Reported measurements

compound, source, Sommerfeld coefficient [mJ/(mol K²)]
"Ti0.672Nb0.111Zr0.192Sn0.025 (polycrystal, normal state at 9 T)", experimental, 7.36
Mo0.95Re0.05 (bcc), experimental, 2.2